Computed values

crystal  space group  case  functional  remark  result
ScCoBC  Pm  Pm-ordered, unlike-pair fraction 100%  r²SCAN+rVV10  -  near-Fermi-level density of states (DOS, window half-width ≈ 0.4 eV) 0.577 states/eV per atom; energy per atom referenced to the Pmm2 atomic arrangement -47.51 meV/atom
Ba3Ga4Sn7  C2/m  -  r2SCAN meta-GGA  -  per-atom electron population of the occupied Ba(5p) states 5.9; Ba 5p-band center vs. EF (occupied states) -14.17 eV; per-atom electron population of the occupied Ga(4s) states 1.4; Ga 4s-band center vs. EF (occupied states) -6.17 eV; per-atom electron population of the occupied Ga(4p) states 2.2; Ga 4p-band center vs. EF (occupied states) -3.45 eV
3C-SiC  F-43m  point defect Te_Si, site fraction 1/16  HSE06 hybrid DFT  doubtful: it includes the strain energy of another functional's geometry  substitution energy E_sub 7.36 eV
two-layer pseudowollastonite (CaSiO3)  -  +2% biaxial strain in (001), no Poisson relaxation  r²SCAN+D4  -  calculated band gap 5.33 eV
ScNiPdSi3  I4/mmm  -  r2SCAN meta-GGA  -  K0 149 GPa
CoAlSb  F-43m  -  optPBE-vdW  -  K0 109 GPa
SrAgIn  P-62m  (10-10) surface plane, slab thickness = 20.2 Å  r2SCAN meta-GGA  -  mean NN distance 3.048 Å; distance between the top and bottom atomic planes of the slab 19.23 Å; shortest nearest-neighbor distance 2.917 Å
W2TeS3  R3m  temperature: 300  Boltzmann equation in r²SCAN+rVV10  -  average lattice thermal conductivity at room temperature (r2SCAN+rVV10) 28.38 W m-1 K-1; minimum principal component of κph(300 K) from the BTE at the r²SCAN level 2.31 W m-1 K-1; max-to-min anisotropy ratio of the phonon thermal conductivity at room temperature from r²SCAN BTE calculations 17.89; average phonon broadening relative to mode frequency at room temperature from the BTE with the r2SCAN functional 0.19 %; proportion of κL due to wave-like phonon tunnelling at room temperature (Boltzmann equation, r2SCAN) 0.32 %
MgHf4GaC2  P-6m2  -  r2SCAN meta-GGA  -  size of the Ga NMR quadrupolar coupling CQ 70.8 MHz; highest-frequency Ga NQR line 35.4 MHz; zz component of the C electric-field-gradient tensor in its principal axis system 0.27 ×10²¹ V/m²; C-site field-gradient asymmetry parameter 0.00
Rb2BaCl6  P-1  -  r²SCAN+rVV10  -  modulus of rigidity (G) 8 GPa; Young modulus 22 GPa
NaP3O8  C2/m  -  r2SCAN meta-GGA  -  energy above the hull (EAH) 40 meV/atom; cohesion energy 5.03 eV atom⁻¹; density 3.06 g/cm^3
SrMnCr2O8  P-3m1  -  r²SCAN+U  -  energy above the hull (EAH) 65 meV/atom; density 3.48 g/cm^3